First-principles data

r2SCAN+rVV10 gives rhombohedral CaAg₈Te₆ [#148] an elastic constant (C11) of 49.2 GPa, an elastic constant (C12) of 30.0 GPa, an elastic constant (C13) of 17.8 GPa, an elastic constant (C33) of 46.9 GPa, an elastic constant (C44) of 9.0 GPa and an elastic constant (C14) of 2.2 GPa.

r2SCAN+U gives orthorhombic Ca₃Cr₂O₇ [#36] an elastic constant (C44) of 103 GPa, an elastic constant (C55) of 93.8 GPa and an elastic constant (C66) of 86.0 GPa.

r2SCAN gives monoclinic KNaSi₂O₅ [#14] an elastic constant (C11) of 97.6 GPa, an elastic constant (C12) of 24.7 GPa, an elastic constant (C13) of 21.5 GPa, an elastic constant (C22) of 98.8 GPa, an elastic constant (C23) of 36.6 GPa and an elastic constant (C33) of 58.5 GPa.

r2SCAN predicts that cubic Ba₆Ni₂₅S₂₇ [#221] has an elastic constant (C11) of 94.6 GPa and an elastic constant (C12) of 53.1 GPa.

r2SCAN predicts that triclinic Ba₅Zr₂N₆ [#2] has an elastic constant (C24) of -6.4 GPa, an elastic constant (C25) of -3.4 GPa, an elastic constant (C26) of -4.0 GPa, an elastic constant (C34) of -2.9 GPa, an elastic constant (C35) of -0.6 GPa and an elastic constant (C36) of 5.8 GPa.

r2SCAN predicts that tetragonal ScNi₉Al₂ [#123] has an elastic constant (C11) of 267 GPa, an elastic constant (C12) of 140 GPa, an elastic constant (C13) of 154 GPa, an elastic constant (C33) of 253 GPa, an elastic constant (C44) of 133 GPa and an elastic constant (C66) of 126 GPa.

r2SCAN predicts that orthorhombic TiNi₂B₄ [#71] has an elastic constant (C11) of 550 GPa, an elastic constant (C12) of 145 GPa, an elastic constant (C13) of 126 GPa, an elastic constant (C22) of 436 GPa, an elastic constant (C23) of 130 GPa and an elastic constant (C33) of 609 GPa.

r2SCAN gives monoclinic Sc₄BiSb₂Se [#10] an elastic constant (C46) of 15.8 GPa.

r2SCAN predicts that orthorhombic TaV₅Mo₆ [#71] has an elastic constant (C44) of 48.9 GPa, an elastic constant (C55) of 115 GPa and an elastic constant (C66) of 41.9 GPa.

r2SCAN predicts that orthorhombic TaPd₃Au₂ [#65] has an elastic constant (C11) of 259 GPa, an elastic constant (C12) of 153 GPa, an elastic constant (C13) of 161 GPa, an elastic constant (C22) of 251 GPa, an elastic constant (C23) of 162 GPa and an elastic constant (C33) of 269 GPa.

r2SCAN+U gives triclinic BaCuCo₂F₈ [#2] an elastic constant (C24) of 11.1 GPa, an elastic constant (C25) of 2.7 GPa, an elastic constant (C26) of 15.7 GPa, an elastic constant (C34) of 10.0 GPa, an elastic constant (C35) of -1.0 GPa and an elastic constant (C36) of 3.7 GPa.

r2SCAN predicts that DyBi2O4Br [P4/mmm] has an elastic constant (C11) of 176 GPa, an elastic constant (C12) of 93.1 GPa, an elastic constant (C13) of 32.8 GPa, an elastic constant (C33) of 84.3 GPa, an elastic constant (C44) of 27.1 GPa and an elastic constant (C66) of 88.9 GPa.